Simulation summary

r2SCAN+rVV10 predicts that V2O3(OH)2 (C2/m, #12) has an enthalpy of formation of -2.1 eV/atom. r2SCAN meta-GGA gives ZrTaAs (I4/mmm, #139) an enthalpy of formation of -0.9 eV/atom. r2SCAN meta-GGA gives Ru2SiP (P21, #4) (ISPIN = 1) an enthalpy of formation of -0.5 eV/atom. DFT (PBEsol) predicts that Ca3Ag3PAs2 (P-6, #174) has an enthalpy of formation of -0.8 eV/atom.